Task: estimate the r2SCAN result for Mo4TaSi3 (I4/mcm, #140).
Answer: interband part of Im ε(ω) at a photon energy of 3 eV 16 and interband part of Im ε(ω) at a photon energy of 5 eV 12